TaPt3 in Pm-3m by HSE12 → unit cell volume (Z = 1) 61.95 Å³
Mn3CoPt4 in C2/m, monoclinic by PBEsol (remark: not the ground state) → unit cell volume 220.1 Å³, number of atoms in the cell 16
beta-yttrium disilicate in C2/m, monoclinic by PBE → unit cell volume 293.1 Å³, number of formula units Z 2
Ge4SSe3 in Pmmm, orthorhombic by PET-OMAD-S (machine-learned potential) → unit cell volume 167.1 Å³, number of formula units Z 1, volume per atom 20.89 Å³
V6GeSi in Pm-3 by SevenNet-l3i5 (machine-learned potential) → unit cell volume (8 atoms) 106.4 Å³
YPtAg in P21/m, monoclinic by HSE06 → unit cell volume 123.2 Å³, number of atoms in the cell 6
HfGeTi2O8 in P422, tetragonal by PET-OMat-S (machine-learned potential) → unit cell volume (Z = 1) 121.6 Å³
Al2PSb in C2/m by HSE12s → unit cell volume 154.7 Å³, number of atoms in the cell 8
Sr2ZnI6 in P-1, triclinic by r2SCAN → unit cell volume (18 atoms) 827.6 Å³
ScSiTe3 in R-3, rhombohedral by r2SCAN+rVV10 → unit cell volume (hexagonal axes) 916.2 Å³, number of atoms in the cell 30, volume per atom 30.54 Å³
TaW2Mo in Pmmm by PBE → unit cell volume 66.02 Å³, number of atoms in the cell 4
Ge3SSe2 in Immm, orthorhombic by PBE → unit cell volume (Z = 2) 262.0 Å³
Mg2Pd3Sb in C2/m, monoclinic by GAM → unit cell volume 206.7 Å³, number of atoms in the cell 12
4H-zinc sulfide by SevenNet-0 (machine-learned potential) → unit cell volume (8 atoms) 162.0 Å³
Ti4AuTl3 in P4/mmm by r2SCAN → unit cell volume 151.3 Å³, number of formula units Z 1, volume per atom 18.91 Å³
Li2MnCl4 in R3m, rhombohedral by r2SCAN+U+rVV10 → unit cell volume (hexagonal axes, 42 atoms) 850.1 Å³, volume per atom 20.24 Å³
KSe in P63/mmc by AM05 → unit cell volume 277.0 Å³, number of atoms in the cell 8, volume per atom 34.63 Å³
Ge3Sn3Si2 in Cm, monoclinic by PBE → unit cell volume 462.9 Å³, number of formula units Z 2
C20H18N4NiO6 in P-1, triclinic by r2SCAN+rVV10 → unit cell volume 432.7 Å³, number of formula units Z 1
NbW7 in P4/mmm, tetragonal by r2SCAN → unit cell volume (8 atoms) 129.3 Å³, volume per atom 16.16 Å³
Na3C6S in Pmmn by r2SCAN → unit cell volume 250.8 Å³, number of atoms in the cell 20
Zn2CdS3 in Cmc21, orthorhombic by PBE → unit cell volume (24 atoms) 527.4 Å³
MgCdS2 in Pna21 by r2SCAN → unit cell volume 383.3 Å³, number of formula units Z 4, volume per atom 23.95 Å³
Zr5In2N3 in R-3m, rhombohedral by r2SCAN → unit cell volume (hexagonal axes) 490.6 Å³, number of atoms in the cell 30